Calculated properties

- TcLiF6 (Fm-3m): r2SCAN meta-GGA energy above hull 14 meV/atom, cohesive energy 4.19 eV/atom, density 3.12 g/cm³
- Nb3MgCa4N8 (R-3m): r2SCAN meta-GGA resistivity times mean free path along worst axis 30.6 ×10⁻¹⁶ Ω m²
- VLiN2 (I-42d): r2SCAN shifted to the HSE06 gap computed onset above band gap 0.42 eV, onset of direct absorption at 10 per μm 2.78 eV, direct absorption at 589 nm 0.00 per μm, efficiency of an ideal solar cell 0.5 μm thick by direct absorption 7.4 %
- Ni8Zn2Sn (C2/m): r2SCAN meta-GGA field gradient Vzz (Zn) -1.21 ×10²¹ V/m², field gradient's asymmetry (Zn) 0.49, quadrupole coupling size (Zn) 3.56 MHz, highest NQR line (Zn) 1.02 MHz, field gradient Vzz (Sn) -2.09 ×10²¹ V/m², field gradient's asymmetry (Sn) 0.86